First-principles data

Formula, Space group, Functional, Result
InGaB2As4, Amm2, DFT-r2SCAN, volume of the conventional unit cell 307.5 Å³; number of formula units Z 2
tetragonal As₃₂Be₁₆Ge₈MoSn₇, "P4̄, tetragonal", HSEsol, conventional cell volume (64 atoms) 1310 Å³
rhombohedral B₈Tl₂Y₅, "R3̄m, rhombohedral", r²SCAN+rVV10, "volume of the conventional unit cell (hexagonal axes, Z = 3) 665.5 Å³"
InBN2, I-42d, revTPSS, unit cell volume 154.6 Å³; number of formula units Z 4; volume per atom 9.660 Å³
tetragonal Mn₄ZnZr₅, "P4/mmm, tetragonal", DFT-r2SCAN, unit-cell volume 188.6 Å³; number of atoms in the cell 10
cubic Cu₄InSc, "F4̄3m, cubic", DFT (LDA), volume of the conventional unit cell (24 atoms) 327.4 Å³
cubic C₆FeMnN₆, "Fm3̄m, cubic", DFT-r2SCAN, unit cell volume (56 atoms) 965.4 Å³
orthorhombic Au₂BaSnTe₄, "C222₁, orthorhombic", DFT-r2SCAN, cell volume 1122 Å³; number of atoms in the cell 32